{"compound": "orthorhombic Gd₂MnCo₂", "space_group": "Immm, #71", "method": "DFT-PBEsol", "remark": "not the ground state", "cell volume (Z = 2) [Å³]": 171.3}
{"compound": "tetragonal Ba₄Ge₃O₁₀", "space_group": "I4/mmm, #139", "method": "DFT-PBEsol", "volume of the conventional unit cell [Å³]": 442.8, "number of formula units Z": 2, "volume per atom [Å³]": 13.02}